Computed values

TiBrCl [Cm]
functional: PET-OMat-S+D3(BJ) (machine-learned potential)
unit-cell volume (Z = 6): 374.2 Å³